{"formula": "AsTe3", "sg": "P4/mmm", "xc": "GGA-PBEsol", "mass density [g cm⁻³]": 6.715, "mean NN distance [Å]": 3.047, "lattice constant a [Å]": 4.309, "c [Å]": 6.095, "mean distance between the arsenic site and the 6 closest atoms [Å]": 3.047}
{"formula": "Ti5Ru", "sg": "P4/mmm", "xc": "r²SCAN", "mass density [g cm⁻³]": 5.75, "energy relative to the most stable decomposition products [meV/atom]": 56, "cohesive energy of the solid [eV atom⁻¹]": 5.19, "electronic density of states at the Fermi level N(EF) [per eV per atom]": 1.03}
{"formula": "amorphous germanium-arsenic-tellurium-selenium (34 at.% Ge, 26 at.% As, 9 at.% Te and 31 at.% Se)", "xc": "r2SCAN+rVV10", "remark": "a learned potential made the glass", "ρ [g cm⁻³]": 4.84}
{"formula": "orthorhombic SnSe", "sg": "Pnma", "xc": "r²SCAN", "mass density [g cm⁻³]": 5.80, "energy relative to the most stable decomposition products [meV/atom]": -90, "cohesive energy of the solid [eV atom⁻¹]": 3.34, "measured": "density = 6.179 g/cm³, cohesive energy = 619 kJ/mol, or 3.21 eV per atom (heats of formation)"}
{"formula": "BaYGe2", "sg": "Cmcm", "xc": "r²SCAN", "mass density [g cm⁻³]": 5.50, "energy relative to the most stable decomposition products [meV/atom]": 59, "cohesive energy of the solid [eV atom⁻¹]": 4.27, "electronic density of states at the Fermi level N(EF) [per eV per atom]": 0.20}
{"formula": "Ag4Ru5", "sg": "I4/mmm", "xc": "r²SCAN", "mass density [g cm⁻³]": 11.41, "mean NN distance [Å]": 2.674, "lattice constant a [Å]": 2.732, "c [Å]": 36.54, "average distance from the Ru site to the atoms in its nearest-neighbour shell [Å]": 2.834}
{"formula": "CuWO3", "sg": "P4mm", "xc": "r²SCAN", "mass density [g cm⁻³]": 7.29, "energy relative to the most stable decomposition products [meV/atom]": 97, "cohesive energy of the solid [eV atom⁻¹]": 5.83, "electronic density of states at the Fermi level N(EF) [per eV per atom]": 0.14}
{"formula": "NiIrCl5", "sg": "Immm", "xc": "r2SCAN+U+rVV10", "mass density [g cm⁻³]": 3.72, "energy relative to the most stable decomposition products [meV/atom]": 298, "electronic density of states at the Fermi level N(EF) [per eV per atom]": 0.31}
{"formula": "Bi2InO4F", "sg": "C2/m", "xc": "r²SCAN", "remark": "elastically unstable", "mass density [g cm⁻³]": 9.08}
{"formula": "Sc2SnSe5", "sg": "C2/m", "xc": "r2SCAN+rVV10", "mass density [g cm⁻³]": 4.92, "energy relative to the most stable decomposition products [meV/atom]": 56, "cohesive energy of the solid [eV atom⁻¹]": 4.52}
{"formula": "a-Si30.4Na5.8O63.8", "xc": "r2SCAN+rVV10", "remark": "a learned potential made the glass", "ρ [g cm⁻³]": 2.26}
{"formula": "amorphous Ge23Se47Te30", "xc": "r2SCAN+rVV10", "remark": "a learned potential made the glass", "ρ [g cm⁻³]": 4.674, "Young's modulus (Y) [GPa]": 15.781, "mean number of nearest neighbours": 2.483, "average bond distance [Å]": 2.487, "energy of formation [eV atom⁻¹]": -0.090}
{"formula": "Sc2MoAl3", "sg": "R-3m", "xc": "r²SCAN", "mass density [g cm⁻³]": 4.08, "energy relative to the most stable decomposition products [meV/atom]": -6, "cohesive energy of the solid [eV atom⁻¹]": 4.54, "electronic density of states at the Fermi level N(EF) [per eV per atom]": 0.52}
{"formula": "amorphous Al52Hf24Zr16Ti8 oxide", "xc": "r2SCAN+rVV10", "remark": "a learned potential made the glass", "ρ [g cm⁻³]": 5.332, "Young's modulus (Y) [GPa]": 141.928, "mean number of nearest neighbours around a cation": 5.353, "average bond distance [Å]": 1.966, "energy of formation [eV atom⁻¹]": -3.413}
{"formula": "a-Hf21.2Ta9.3Al1.6O67.9", "xc": "r2SCAN+rVV10", "remark": "a learned potential made the glass", "ρ [g cm⁻³]": 8.791, "Young's modulus (Y) [GPa]": 132, "mean number of nearest neighbours around a cation": 6.27, "average bond distance [Å]": 2.065, "energy of formation [eV atom⁻¹]": -3.49}
{"formula": "ZrGa6Al", "sg": "Cmmm", "xc": "r²SCAN", "mass density [g cm⁻³]": 6.33}
{"formula": "Pb3SnGe4Te8", "sg": "R3m", "xc": "r2SCAN+rVV10", "mass density [g cm⁻³]": 7.04, "energy relative to the most stable decomposition products [meV/atom]": 41, "cohesive energy of the solid [eV atom⁻¹]": 3.28}
{"formula": "Tl2S", "sg": "P-3m1", "xc": "HSE06+D3", "mass density [g cm⁻³]": 8.43, "energy relative to the most stable decomposition products [meV/atom]": 18, "measured": "Tl2S (carlinite, R-3): density = 8.1 g/cm³"}
{"formula": "ordered ScHf2As0.5P0.5", "sg": "C2/m", "case": "superlattice, 2/2 stacking", "xc": "r²SCAN", "mass density [g cm⁻³]": 9.440, "mean NN distance [Å]": 2.714, "lattice constant a [Å]": 10.66, "unit-cell parameter b [Å]": 3.537, "c [Å]": 16.97, "interaxial angle β in the conventional cell [deg]": 90.14}
{"formula": "amorphous germanium-tellurium-selenium (34 at.% Ge, 15 at.% Te and 51 at.% Se)", "xc": "r2SCAN+rVV10", "remark": "a learned potential made the glass", "ρ [g cm⁻³]": 4.553, "Young's modulus (Y) [GPa]": 18.985, "mean number of nearest neighbours": 2.683, "average bond distance [Å]": 2.449, "energy of formation [eV atom⁻¹]": -0.138}
{"formula": "Gd2Hf3", "sg": "Cmcm", "xc": "r²SCAN", "mass density [g cm⁻³]": 10.56, "energy relative to the most stable decomposition products [meV/atom]": 83, "cohesive energy of the solid [eV atom⁻¹]": 5.34, "electronic density of states at the Fermi level N(EF) [per eV per atom]": 0.84}
{"formula": "TiMn2B4", "sg": "Immm", "xc": "r²SCAN", "mass density [g cm⁻³]": 5.61, "energy relative to the most stable decomposition products [meV/atom]": 31, "cohesive energy of the solid [eV atom⁻¹]": 5.84, "electronic density of states at the Fermi level N(EF) [per eV per atom]": 0.26}
{"formula": "ScSe2", "sg": "C2/m", "xc": "r²SCAN", "mass density [g cm⁻³]": 4.59, "energy relative to the most stable decomposition products [meV/atom]": 58, "cohesive energy of the solid [eV atom⁻¹]": 4.61}
{"formula": "PbSiO3", "sg": "C2/c", "xc": "r2SCAN+rVV10", "mass density [g cm⁻³]": 6.22, "energy relative to the most stable decomposition products [meV/atom]": 57, "cohesive energy of the solid [eV atom⁻¹]": 5.64, "measured": "PbSiO3 (alamosite, P2/c): density = 6488 kg/m³"}
{"formula": "Ta3MoW2Al2", "sg": "I4mm", "xc": "r²SCAN", "mass density [g cm⁻³]": 13.36, "mean NN distance [Å]": 2.771, "lattice constant a [Å]": 4.697, "c [Å]": 11.95, "Ta–neighbour distance averaged over the 14 closest atoms [Å]": 2.969, "Mo–neighbour distance averaged over the 14 closest atoms [Å]": 2.959}
{"formula": "Sc15Co16Ni17", "sg": "F-43m", "xc": "r²SCAN", "mass density [g cm⁻³]": 6.73, "energy relative to the most stable decomposition products [meV/atom]": 27, "cohesive energy of the solid [eV atom⁻¹]": 4.83, "electronic density of states at the Fermi level N(EF) [per eV per atom]": 0.68}
{"formula": "AuSi", "sg": "P63/mmc", "xc": "r²SCAN", "mass density [g cm⁻³]": 10.42, "energy relative to the most stable decomposition products [meV/atom]": 226, "cohesive energy of the solid [eV atom⁻¹]": 3.83, "electronic density of states at the Fermi level N(EF) [per eV per atom]": 0.34}
{"formula": "U2ZrN3", "sg": "P-3m1", "xc": "r²SCAN", "mass density [g cm⁻³]": 12.23, "energy relative to the most stable decomposition products [meV/atom]": 3, "cohesive energy of the solid [eV atom⁻¹]": 6.86, "electronic density of states at the Fermi level N(EF) [per eV per atom]": 0.48}
{"formula": "CoN2", "sg": "Pa-3", "xc": "r²SCAN", "mass density [g cm⁻³]": 6.23, "energy relative to the most stable decomposition products [meV/atom]": 232, "cohesive energy of the solid [eV atom⁻¹]": 4.55, "electronic density of states at the Fermi level N(EF) [per eV per atom]": 0.52}
{"formula": "NiP4O11", "sg": "P21/c", "xc": "r2SCAN+U", "mass density [g cm⁻³]": 2.86, "energy relative to the most stable decomposition products [meV/atom]": -7}
{"formula": "YGaMoO6", "sg": "P21/c", "xc": "r²SCAN", "mass density [g cm⁻³]": 5.67, "energy relative to the most stable decomposition products [meV/atom]": 31, "cohesive energy of the solid [eV atom⁻¹]": 5.93}
{"formula": "MnCo3Ga4", "sg": "I4/mmm", "xc": "r²SCAN", "mass density [g cm⁻³]": 8.61, "energy relative to the most stable decomposition products [meV/atom]": 97, "cohesive energy of the solid [eV atom⁻¹]": 3.70, "electronic density of states at the Fermi level N(EF) [per eV per atom]": 0.34}